Calculated properties

WC run on BiK₂LiBr₆ (R3) (remark: doubtful) finished: hole eff. mass (directional harmonic avg.) = 2.391 m₀
r²SCAN+rVV10 run on NbAlMg₂O₆ (Fm3̄m) (remark: doubtful) finished: hole eff. mass (directional harmonic avg.) = 1.376 m₀
PBEsol run on In₃P₂As (I4̄m2) (remark: doubtful: the gap is so narrow that the bands may be inverted) finished: hole eff. mass (directional harmonic avg.) = 0.049 m₀
PBEsol run on SnCdK₂S₄ (C2) finished: hole eff. mass (directional harmonic avg.) = 0.867 m₀, GH = 9.85 GPa, E_VRH = 25.86 GPa, Poisson's ratio (Hill) = 0.313, polycrystalline longitudinal sound velocity = 3.339 km/s
PBEsol run on ordered Ba₂BO₃Br₀.₅Cl₀.₅ (P3m1) finished: hole eff. mass (directional harmonic avg.) = 1.627 m₀, GH = 21.67 GPa, E_VRH = 56.81 GPa, max. Γ phonon freq. (computed cell) = 1204 cm-1, enthalpy of mixing ΔH_mix from the P3̄m1 end members Ba₂BO₃Br and Ba₂BO₃Cl = 1.891 meV/atom, Poisson's ratio (Hill) = 0.311
r²SCAN+D3(BJ)-ATM run on InLiK₂Cl₆ (P3̄m1) finished: hole eff. mass (directional harmonic avg.) = 1.533 m₀, max. Γ phonon freq. (computed cell) = 368.9 cm-1
HISS+SOC run on Ge3S2I2 (C2/m), sheet, 1 layer (remark: doubtful) finished: hole eff. mass (directional harmonic avg.) = 0.326 m₀
TM run on YbCl₂ (P3̄m1) (remark: 4f levels left out) finished: hole eff. mass (directional harmonic avg.) = 1.540 m₀